Computed values

(100) Bi4Pd4Sr3 surface (Immm, no. 71), outermost layer Bi4Pd4Sr3, subsurface Bi4Pd4Sr3; r2SCAN+rVV10; electron work function 3.54 eV
Dy2NiSn6 (Cmmm), (131) surface, no spin; DFT-r2SCAN; electron work function 4.05 eV
BaCdInBi2 (I-4m2), (116) surface; r2SCAN+rVV10; electron work function 3.48 eV
(010) ScGe3 surface (Cmcm, no. 63), outermost layer 2 Ge, subsurface Sc; DFT-r2SCAN; electron work function 5.01 eV
(111) AlBa3O surface (Pm-3m, no. 221), outermost layer O, subsurface Ba3Al; r2SCAN+rVV10; electron work function 2.51 eV
TiCuIn (Cmcm), (110) surface, ending in In over Cu; DFT-r2SCAN; electron work function 4.36 eV
(111) Bi2SrLi2 surface (P4/nmm, no. 129); r2SCAN+rVV10; electron work function 3.61 eV
AlRh5, slab model of the (101) surface, about 11 Å thick ({331} on the underlying cubic axes); mBEEF; electron work function 4.60 eV
Li2AgSn (F-43m), (111) surface, ending in Li over Sn; DFT-r2SCAN; electron work function 3.04 eV
(111) Rh2As surface (Fm-3m, no. 225), outermost layer Rh, subsurface As; DFT-r2SCAN; electron work function 4.69 eV
NiTa3S6 (P6322), (10-11) surface, ending in Ta over S, S, Ta, S and Ni; DFT-r2SCAN; electron work function 4.32 eV
ZnNi2O4 (I41/a), (001) surface, ending in 2 O over 2 Ni; DFT-r2SCAN; electron work function 6.12 eV
Fe4Ni (R-3m), (01-12) surface; DFT-r2SCAN; electron work function 3.86 eV
(101) BiLu2O2 surface (I4/mmm, no. 139), outermost layer O, subsurface Lu; DFT-r2SCAN; electron work function 2.39 eV
TmZr5 (P-62m), (30-31) surface; DFT-r2SCAN; electron work function 3.26 eV
(001) lanthanum dibromide surface (I4/mmm, no. 139); r2SCAN+rVV10; electron work function 3.84 eV